Simulation summary

According to DFT-r2SCAN, Sc$_{2}$ZrSe in Cmcm has an energy above hull of 67 meV/atom, a cohesive energy of 4.92 eV/atom, a states at Fermi level of 0.80 per eV per atom, an unenhanced Sommerfeld coefficient of 7.48 mJ/(mol K²) and a density of 5.20 g/cm³.
According to DFT-r2SCAN, Pt$_{5}$AlSn in P4/mmm has an energy above hull of 44 meV/atom, a cohesive energy of 5.61 eV/atom, a states at Fermi level of 0.43 per eV per atom, an unenhanced Sommerfeld coefficient of 7.14 mJ/(mol K²), a density of 15.92 g/cm³ and a formation energy with spin-orbit coupling of -0.540 eV/atom.
According to DFT-r2SCAN, Ni$_{4}$AuS$_{8}$ in F$\bar{4}$3m has an energy above hull of 106 meV/atom, a cohesive energy of 3.81 eV/atom, a states at Fermi level of 0.46 per eV per atom, an unenhanced Sommerfeld coefficient of 14.2 mJ/(mol K²), a density of 5.11 g/cm³ and a formation energy with spin-orbit coupling of -0.297 eV/atom.
At the DFT-r2SCAN level, Sc$_{2}$MgZrC in P4/mmm shows an energy above hull of 43 meV/atom, a cohesive energy of 5.01 eV/atom, a states at Fermi level of 0.63 per eV per atom, an unenhanced Sommerfeld coefficient of 7.40 mJ/(mol K²) and a density of 3.71 g/cm³.
According to DFT-r2SCAN, Ni$_{2}$Rh$_{6}$Zn in C2/c has an energy above hull of 60 meV/atom, a cohesive energy of 4.86 eV/atom, a states at Fermi level of 1.25 per eV per atom, an unenhanced Sommerfeld coefficient of 26.46 mJ/(mol K²) and a density of 11.23 g/cm³.
According to r2SCAN+rVV10, Pd$_{2}$GaTe$_{3}$ in P$\bar{3}$m1 has an energy above hull of 92 meV/atom, a cohesive energy of 3.58 eV/atom, a states at Fermi level of 0.31 per eV per atom, an unenhanced Sommerfeld coefficient of 4.38 mJ/(mol K²), a density of 7.81 g/cm³ and a formation energy with spin-orbit coupling of -0.330 eV/atom.
According to r2SCAN+U, Ba2FeSnO6 in P4/mmm has an energy above hull of 41 meV/atom, a states at Fermi level of 0.10 per eV per atom, an unenhanced Sommerfeld coefficient of 2.4 mJ/(mol K²), a density of 6.81 g/cm³ and a formation energy with spin-orbit coupling of -2.336 eV/atom.
At the DFT-r2SCAN level, Y2Cu3Zn4 in Fmmm shows an energy above hull of 80 meV/atom, a cohesive energy of 3.14 eV/atom, a states at Fermi level of 0.35 per eV per atom, an unenhanced Sommerfeld coefficient of 7.47 mJ/(mol K²) and a density of 7.02 g/cm³.